compound & space group & system & theory & remark & result \\
\hline
Ca3Cr2Ti3O12 & Ia-3d & - & r2SCAN+U shifted to the HSE06 gap & - & lowest photon energy with direct absorption coefficient α_dir ≥ 10 μm⁻¹ 5.53 eV; linear absorption coefficient (direct transitions, 589 nm) 0.00 per μm; photovoltaic efficiency limit of a 0.5 μm film from direct optical transitions 0.0 % \\
HgZnO2 & I-42d & - & HSE & - & calculated energy band gap 0.28 eV \\
zinc telluride & F-43m & P on the Te site neighboring N on the Te site (P_{Te}–N_{Te}) & HSE & a lower state of N_Te–P_Te(-1) may be missing & metastable charge-state transition level (0/−) referenced to the VBM 0.36 eV; metastable charge-state transition level (0/−) under the CBM 1.88 eV; metastable charge-state transition level (−/2−) referenced to the VBM 0.26 eV; metastable charge-state transition level (−/2−) under the CBM 1.98 eV \\
Cu2ZnSnSe4(100)/SrTiO3(100) & - & - & r2SCAN+rVV10 with HSE06 band edges & - & E_v(Cu2ZnSnSe4) - E_v(SrTiO3) 1.12 eV; E_c(Cu2ZnSnSe4) - E_c(SrTiO3) -1.45 eV \\
NpP2O6F2 & C2/m & - & r2SCAN+rVV10 & - & electric field gradient V_zz at P 5.73 ×10²¹ V/m²; P-site field-gradient asymmetry parameter 0.00; electric field gradient V_zz at F 17.3 ×10²¹ V/m²; F-site field-gradient asymmetry parameter 0.03 \\
AgAu5Si & P4/mmm & - & r²SCAN & - & imaginary dielectric function ε_2 (interband only) at 0.5 eV 77; imaginary dielectric function ε_2 (interband only) at 0.75 eV 38; imaginary dielectric function ε_2 (interband only) at 1 eV 24; imaginary dielectric function ε_2 (interband only) at 1.25 eV 19; imaginary dielectric function ε_2 (interband only) at 1.5 eV 16; imaginary dielectric function ε_2 (interband only) at 2 eV 8.7 \\
BaCdSn & P63/mmc & - & HSE & - & bulk modulus K 34 GPa \\
Ba3SrMg2Si4O14 & Cm & - & r²SCAN & - & elastic constant C11 164 GPa; elastic constant C12 56.4 GPa; elastic constant C13 61.8 GPa; elastic constant C22 161 GPa; elastic constant C23 61.6 GPa; elastic constant C33 137 GPa \\
HfMoSi & P-62m & - & GGA-PBEsol & - & lowest optical-branch frequency at the BZ center (negative for an imaginary mode) 76.91 1/cm \\
Sc3ZnO & Pm-3m & (111) face, outermost layer half a layer of O, subsurface Sc3Zn & r²SCAN & - & perpendicular relaxation of the outermost oxygen atoms away from the slab's central plane -0.26 angstrom \\
β-molybdenum diboride & - & 2.5 GPa & r²SCAN & - & lowest optical-branch frequency at the BZ center (negative for an imaginary mode) 194.6 1/cm \\
lutetium sulfide & R-3c & - & r²SCAN & - & Lu c-axis RMS displacement at 298 K 0.087 angstrom; rms displacement of Lu perpendicular to c at 298 K 0.086 angstrom; S c-axis RMS displacement at 298 K 0.096 angstrom; rms displacement of S perpendicular to c at 298 K 0.092 angstrom \\